First-principles data

Calculations on alpha-iron disilicide with r2SCAN meta-GGA yield a magnetic moment per formula unit of 0.15 μB.
Calculations on the vanadium manganese arsenide VMnAs2 in Pmc21 with r2SCAN meta-GGA yield a magnetic moment per formula unit of 0.00 μB.
With r2SCAN meta-GGA, we obtain for intermetallic CrMnPt2 in P4/mmm a magnetic moment per formula unit of 0.74 μB.
Calculations on the lanthanum gold oxide LaAuO in P4/nmm with r2SCAN+rVV10 yield a magnetic moment per formula unit of 0.00 μB.